DFT-PBEsol predicts that Co substituting for Pt (next to 6 Pt and 6 Rh) in Rh2Pt7 [P-31m] (1 in 21) has a near-E_F spin polarization of -4.14 % and a max. atomic spin moment m_s of 2.131 μ_B.
DFT-PBEsol gives CoIr2Pd2 [I4/mmm, No. 139] a near-E_F spin polarization of -7.20 % and a max. atomic spin moment m_s of 0.841 μ_B.
DFT-r2SCAN predicts that a S substitutional on N (next to 6 V) in ZrTi2V2N5 [R-3m, No. 166] (substituted fraction x = 1/20) has a near-E_F spin polarization of -13.93 %, a total spin moment per cell of 1.47 μ_B and a max. atomic spin moment m_s of 1.557 μ_B.
DFT-PBEsol gives Fe6CoNi3 [P4mm, No. 99] (remark: doubtful) a near-E_F spin polarization of -24.17 %.
DFT-PBEsol gives Ag2Cu2O3 [I4_1/amd, No. 141] (P = 6 GPa) a near-E_F spin polarization of 5.89 %.
DFT-PBEsol gives Pt7Co4 [P-1, No. 2] a near-E_F spin polarization of -43.26 % and a max. atomic spin moment m_s of 1.905 μ_B.
DFT (LDA) gives 2H-VSe2 a near-E_F spin polarization of -17.29 % and a max. atomic spin moment m_s of 0.569 μ_B.
DFT-HSE06 predicts that the (101) surface of Co2TlSe2 [I4/mmm] (10.9 Å film) (remark: doubtful) has a near-E_F spin polarization of 99.44 %.
DFT-HSE06 gives a Rh substitutional on Si in Co2FeSi [Fm-3m, No. 225] (substituted fraction x = 1/8) a near-E_F spin polarization of 60.76 % and a max. atomic spin moment m_s of 3.316 μ_B.
DFT-r2SCAN predicts that FeCo4Pt [P6/mmm, No. 191] (shear strain of +3% between the [0001] and [11-20] directions) has a near-E_F spin polarization of -65.05 %, a max. atomic spin moment m_s of 3.068 μ_B, an E(ε) − E(0) of 0.364 meV atom⁻¹ and a σ_shear of 0.115 GPa.
DFT-r2SCAN gives Mg2FeGa3(10-10) surface [P6_3/mmc, No. 194] (film 13.5 angstroms in thickness) (remark: doubtful) a near-E_F spin polarization of -30.67 %.
DFT-HSE06 gives MnAgZnIn [P4mm, No. 99] a near-E_F spin polarization of -10.71 % and a max. atomic spin moment m_s of 4.329 μ_B.
optB88-vdW gives L12-ordered Pt3Ni (shear strain of +2.25% between the [110] and [001] directions) (remark: doubtful) a near-E_F spin polarization of -42.92 % and an E(ε) − E(0) of 2.189 meV atom⁻¹.
HISS predicts that Hf5Fe4Al [P4/mmm, No. 123] (remark: doubtful) has a near-E_F spin polarization of 29.19 %.